Calculated properties

Formula  Space group  Case  measured  Functional  Remark  Result
YAgIn  P$\bar{6}$m2  -  -  r2SCAN  -  modulus of the indium nuclear quadrupole coupling e²Qq/h 289 MHz; maximum indium nuclear quadrupole resonance (NQR) frequency 48.1 MHz
TaNbGaB  Cm  -  -  PET-OMat-S (machine-learned potential)  -  transverse acoustic velocity v$_{T}$ in polycrystalline form 3.097 km s⁻¹; elastic-constant Debye temperature T$_{D}$ 412.6 K
Pb$_{2}$B$_{2}$O$_{5}$  P1  -  -  r2SCAN  -  stiffness coefficient c$_{11}$ 83.2 GPa; stiffness coefficient c$_{12}$ 39.5 GPa; stiffness coefficient c$_{13}$ 24.2 GPa; stiffness coefficient c$_{22}$ 101 GPa; stiffness coefficient c$_{23}$ 30.2 GPa; stiffness coefficient c$_{33}$ 108 GPa
BaZnAm2O5  I4/mcm  -  -  r2SCAN  -  m$_{h}$* (ab plane) 1.5 m0; m*$_{h}$,∥c 23 m0
Ca$_{3}$RhC$_{4}$  C2/m  -  -  r2SCAN  -  Rh 4d electron count per atom (filled states) 8.5; occupied Rh 4d band center relative to the Fermi level -2.64 eV; C 2p electron count per atom (filled states) 3.4; occupied C 2p band center relative to the Fermi level -5.16 eV
Nb$_{2}$Ru$_{3}$In$_{2}$  R$\bar{3}$m  -  -  r2SCAN  -  spectral reflectance R(λ) at 450 nm 53 %; spectral reflectance R(λ) at 550 nm 50 %; spectral reflectance R(λ) at 633 nm 51 %; spectral reflectance R(λ) at 650 nm 51 %
Sc$_{4}$BBr$_{3}$Cl$_{2}$  C2/m  -  -  r2SCAN  -  orbital-resolved DOS at E$_{F}$ for Sc 3d (eV⁻¹ per Sc atom) 0.97; orbital-resolved DOS at E$_{F}$ for B 2p (eV⁻¹ per B atom) 0.050; orbital-resolved DOS at E$_{F}$ for Br 4p (eV⁻¹ per Br atom) 0.037; orbital-resolved DOS at E$_{F}$ for Cl 3p (eV⁻¹ per Cl atom) 0.025
IrGeAs  Pmn2$_{1}$  temperature: 300  -  Boltzmann equation in r²SCAN+rVV10  -  r²SCAN+rVV10 κ$_{l}$,avg at T = 300 K 21.9 W/(m K); minimum over directions of the lattice thermal conductivity κ$_{l}$ at 300 K from r2SCAN Boltzmann transport 20.56 W/(m K); κ$_{ph}$ anisotropy ratio (max/min, 300 K, r2SCAN-BTE) 1.17; mean fractional phonon linewidth at T = 300 K from r²SCAN Boltzmann transport calculations 0.49 %; off-diagonal share of the lattice thermal conductivity at 300 K from r2SCAN Boltzmann transport 0.31 %
Nb2CP  P63/mmc  (10-11) surface  -  r2SCAN  -  surface energy 2.12 J/m²
Hg$_{2}$Ge$_{2}$PAs$_{3}$  Pc  -  -  r2SCAN  -  mass per unit volume 6.753 g/cm3; nearest-neighbor distance averaged over all atoms 2.451 Å; length of lattice vector a 6.985 Å; unit-cell parameter b 8.383 Å; c-axis length 7.031 Å; lattice angle β of the conventional cell 106.7 °
Rh2FeGa  P4/mmm  -  -  r2SCAN  -  density of states at the Fermi level 0.31 per eV per atom
BaPt  P6$_{3}$/mmc  -  -  HSE06 with spin–orbit coupling  -  relaxation-time-normalized electrical conductivity of the undoped crystal parallel to the a axis at 300 K 91 ×10¹⁸ per Ω m s; relaxation-time-normalized electrical conductivity of the undoped crystal parallel to the a axis at 600 K 91 ×10¹⁸ per Ω m s; relaxation-time-normalized electrical conductivity of the undoped crystal parallel to the a axis at 900 K 93 ×10¹⁸ per Ω m s; intrinsic σ/τ along c at 300 K 93 ×10¹⁸ per Ω m s; intrinsic σ/τ along c at 600 K 120 ×10¹⁸ per Ω m s; intrinsic σ/τ along c at 900 K 150 ×10¹⁸ per Ω m s
ZrTi$_{5}$  P$\bar{6}$2m  -  -  r2SCAN  -  spectral reflectance R(λ) at 450 nm 59 %; spectral reflectance R(λ) at 550 nm 60 %; spectral reflectance R(λ) at 633 nm 61 %; spectral reflectance R(λ) at 650 nm 61 %
Li$_{4}$MgHg$_{3}$ (017) surface  Immm  -  -  r2SCAN  -  work function φ 3.30 eV
C$_{8}$H$_{12}$MnN$_{10}$O$_{2}$  Cc  -  -  r²SCAN+rVV10  -  average atomic basin volume of manganese from Bader analysis 10.5 Å³; average atomic basin volume of carbon from Bader analysis 7.4 Å³; average atomic basin volume of oxygen from Bader analysis 16.9 Å³; average atomic basin volume of nitrogen from Bader analysis 13.4 Å³; average atomic basin volume of hydrogen from Bader analysis 6.2 Å³
wakefieldite (YVO$_{4}$)  -  vanadium vacancy (Vac$_\text{V}$)  -  HSE06  further charges may be stable  double donor level (+2/+1) above E$_{v}$ 1.54 eV; double donor level (+2/+1) below E$_{c}$ 3.04 eV; transition level (+1/-1) above E$_{v}$ 3.15 eV; transition level (+1/-1) below E$_{c}$ 1.42 eV; transition level (-1/-3) above E$_{v}$ 3.94 eV; transition level (-1/-3) below E$_{c}$ 0.63 eV
Sr$_{3}$MgPtO$_{6}$  R$\bar{3}$c  electrons  -  r²SCAN with spin–orbit coupling  The electrons are so heavy that they may hop rather than move in bands, which the calculation assumes  Seebeck coefficient S at T = 300 K and doping concentration 1e+18 cm⁻³ -794 μV/K; Seebeck coefficient S at T = 300 K and doping concentration 1e+19 cm⁻³ -595 μV/K; Seebeck coefficient S at T = 300 K and doping concentration 1e+20 cm⁻³ -398 μV/K; Seebeck coefficient S at T = 300 K and doping concentration 1e+21 cm⁻³ -209 μV/K
Ir$_{2}$AgP$_{2}$Cl  I4/mmm  -  -  PBEsol  -  mass per unit volume 8.65 g/cm3; decomposition energy ΔE$_{d}$ (compound minus competing phases) 112 meV/atom; DOS at E$_{F}$ 0.31 per eV per atom
MgGa  I4$_{1}$/a  -  -  r2SCAN  -  superconducting pairing gap 0.15 meV; relative spread of the superconducting gap 19 %; London penetration length 48 nm; coherence length in the superconducting state 710 nm; phonon-enhanced Sommerfeld coefficient 2.1 mJ/(K² mol of formula units); sum of the spin-up and spin-down DOS at the Fermi energy 0.29 per eV per atom
La$_{3}$NiRh$_{2}$Sn$_{3}$  P$\bar{6}$2m  -  -  r2SCAN  -  DOS at E$_{F}$ with SOC 0.51 per eV per atom
Cs$_{2}$LiTiSb$_{2}$  Ibam  -  -  r²SCAN+rVV10  -  atomic volume 34.5 Å^3/atom
BaMo$_{3}$Se$_{3}$  P6$_{3}$/m  -  -  r2SCAN  -  stiffness coefficient c$_{11}$ 77.7 GPa; stiffness coefficient c$_{12}$ 40.9 GPa; stiffness coefficient c$_{13}$ 31.1 GPa; stiffness coefficient c$_{33}$ 221 GPa; stiffness coefficient c$_{44}$ 38.4 GPa
Sc4Co3Pd  P4/mmm  -  -  r²SCAN with spin–orbit coupling  -  MAE per unit volume -0.062 MJ/m³; magnetic anisotropy energy (MAE) -0.017 meV per magnetic atom; μ₀M_spin 0.12 T
huntite-type NdGa$_{3}$(BO$_{3}$)$_{4}$  -  B vacancy (V$_\text{B}$), site 9e at 0.44 0 0.5  -  r²SCAN with HSE06 band edges  4f levels left out  triple donor level (+3/+2) above E$_{v}$ 0.21 eV; triple donor level (+3/+2) below E$_{c}$ 6.43 eV; double donor level (+2/+1) above E$_{v}$ 1.19 eV; double donor level (+2/+1) below E$_{c}$ 5.46 eV; donor level (+1/0) above E$_{v}$ 1.96 eV; donor ionization energy (+1/0) 4.68 eV
AlInB$_{2}$Sb$_{3}$As  Cm  -  -  r²SCAN+rVV10  -  mass per unit volume 5.427 g/cm3; nearest-neighbor distance averaged over all atoms 2.337 Å; length of lattice vector a 28.05 Å; unit-cell parameter b 3.954 Å; c-axis length 6.869 Å; lattice angle β of the conventional cell 104.2 °
amorphous Zn$_{0.62}$In$_{0.24}$Ga$_{0.14}$O$_{x}$  -  -  -  r²SCAN+rVV10  a learned potential made the glass  harmonic specific heat at 500 K 0.515 J/g·K; harmonic specific heat at 600 K 0.528 J/g·K
Y$_{4}$Ag$_{4}$Se$_{3}$STe$_{4}$  Pm  -  -  HSE06  doubtful  effective mass of electrons 0.58 m0
6H-ZnSe  -  -  -  r2SCAN  -  stiffness coefficient c$_{11}$ 108 GPa; stiffness coefficient c$_{12}$ 49.5 GPa; stiffness coefficient c$_{13}$ 37.5 GPa; stiffness coefficient c$_{33}$ 123 GPa; stiffness coefficient c$_{44}$ 25.7 GPa
Ti$_{4}$RuPd  P4/mmm  -  -  MS-PBEl  -  atomic volume 15.6 Å^3/atom
Y$_{3}$AlSe$_{2}$  Immm  -  -  r²SCAN+rVV10  -  real part of the dielectric function at 633 nm 0.93; ε$_{2}$ at 633 nm 11
Na$_{2}$NpTi$_{2}$S$_{6}$  C2/m  -  -  r2SCAN  -  magnitude of the spin contribution to the neptunium magnetic moment in the presence of SOC 3.01 μ_B; magnitude of the spin contribution to the titanium magnetic moment in the presence of SOC 0.65 μ_B; net spin moment μ$_{S}$ from a spin-orbit calculation 4.87 μB per formula unit
CdTe  -  -  C44 = 19.9 GPa (cubic, single crystal)  BLYP  -  C$_{33}$ 40.2 GPa; C$_{44}$ 17.8 GPa; C$_{66}$ 17.8 GPa